Simulation summary

| Crystal | Space group | Case | Theory | Result |
|---|---|---|---|---|
| EuMg2 | P6/mmm | - | GGA-PBEsol | energy of formation -0.1 eV/atom |
| Ga₅In₂As₆Sb | R3m | - | GGA-PBEsol | lowest optical phonon at the zone centre (negative if imaginary) 27.32 cm⁻¹ |
| FeTaO4 | Pnc2 | - | r²SCAN | mean spins with what they induce (Fe) 4.86 μB |
| Ca₃BaSe₄ | P6₃/mmc | - | r2SCAN+rVV10 shifted to the HSE06 gap | refractive index at long wavelengths 2.25; electronic permittivity 5.08; refractive index at 589 nm 2.37; birefringence at long wavelengths 0.036; birefringence at 589 nm 0.055; Abbe number 14 |
| breyite (CaSiO₃) | P1̄ | Si interstitial, at the chemical potential limit most favorable to the defect | r2SCAN with HSE06 band edges | formation energy with Fermi level in mid gap 2.48 eV |
| Al₅Mn₆Ti | Immm | - | r²SCAN | net moment 1.5 μB/atom |
| Zn₂SeCl₂ | P3̄m1 | - | r2SCAN+D3(BJ) | lowest optical phonon at the zone centre (negative if imaginary) 67.56 cm⁻¹ |
| GaIn₅Mg₄ | - | (001)-oriented slab, with a thickness of about 14 Å, orientation given in the ordered crystal's own axes | BEEF-vdW | computed band gap 0.0 eV |